Calculated properties

formula & space group & theory & result \\
\hline
CSi & #160 & PET-OMat-S (machine-learned potential) & cell volume (hexagonal axes) 259.5 Å³; number of atoms in the cell 24; volume per atom 10.81 Å³ \\
O$_6$SbSrTa & #216 & DFT (PBE) & conventional cell volume (Z = 4) 507.4 Å³ \\
Ni$_4$PSi & #174 & DFT (r2SCAN) & volume of the conventional unit cell (Z = 3) 196.7 Å³ \\
Be2B2O5 & Aea2 & DFT (r2SCAN) & unit cell volume (Z = 4) 259.6 Å³; volume per atom 7.210 Å³ \\
Sc$_2$Te$_3$ & #166 & DFT (LDA) & unit-cell volume (hexagonal axes, Z = 3) 410.8 Å³ \\
As$_2$In$_4$PSb & #6 & DFT (LDA) & unit-cell volume 226.0 Å³; number of formula units Z 1 \\
In$_4$IrSr & #51 & vdW-DF2 & unit cell volume 331.1 Å³; number of formula units Z 2 \\
MgSSe$_4$Zn$_4$ & #160 & DFT (PBEsol) & volume of the conventional unit cell (hexagonal axes) 673.1 Å³; number of formula units Z 3 \\
CoGeNd & #129 & DFT (r2SCAN) & unit cell volume 120.8 Å³; number of atoms in the cell 6; volume per atom 20.14 Å³ \\
Li2PbGeCl6 & R3 & DFT (r2SCAN) & volume of the conventional unit cell (hexagonal axes, Z = 3) 745.1 Å³; volume per atom 24.84 Å³ \\
NaNbTe₂ & P6̄m2, hexagonal & DFT (PBEsol) & unit cell volume 99.73 Å³; number of formula units Z 1 \\
Na$_3$S$_4$Ta & #121 & DFT (PBEsol) & unit-cell volume (16 atoms) 446.2 Å³ \\